DFT results

DFT-PBEsol gives Li2Ba2BiSb [Imma] a volume of the conventional unit cell of 735.5 Å³, a number of formula units Z of 4 and a volume per atom of 30.65 Å³. DFT-r2SCAN predicts that MgHgSi2P4 [I-4] has a volume of the unit cell (16 atoms) of 335.8 Å³ and a volume per atom of 20.99 Å³. r2SCAN+U gives LiZn2CoMn2O8 [P43212] a unit cell volume (Z = 4) of 543.2 Å³. r2SCAN+rVV10 gives BiSc2SbO8 [Cm, No. 8] a conventional cell volume of 590.4 Å³ and a number of atoms in the cell of 48.